Simulation summary

1. Co2Fe0.75V0.25Al (Fm-3m, no. 225), chemically disordered alloy: r²SCAN mean abs. μ_spin in Co spheres 1.26 μB, mean abs. μ_spin in Fe spheres 2.99 μB, mean abs. μ_spin in V spheres 0.28 μB, mean abs. μ_spin in Al spheres 0.07 μB
2. W0.75Rh0.25O2 (P42/mnm, no. 136), chemically disordered alloy: r2SCAN+U mean abs. μ_spin in Rh spheres 0.12 μB, mean abs. μ_spin in W spheres 0.79 μB
3. Ge0.75Fe0.25Se2 (I-42d, no. 122), chemically disordered alloy: r2SCAN+rVV10 mean abs. μ_spin in Fe spheres 3.15 μB
4. LaRhCoGe2 (I4/mmm), random alloy: r²SCAN mean abs. μ_spin in Co spheres 1.24 μB, mean abs. μ_spin in Rh spheres 0.07 μB
5. Ni0.125Mg0.875O (Fm-3m), random alloy: r2SCAN+U mean abs. μ_spin in Ni spheres 1.69 μB
6. LaCu0.625Al0.375O3 (R-3c, no. 167), chemically disordered alloy: r²SCAN (remark: The cell didn't keep the structure that is given, since the atoms of one kind of site moved 0.09 Å together, so its values are those of a distorted form) mean abs. μ_spin in Cu spheres 0.81 μB, mean abs. μ_spin in O spheres 0.05 μB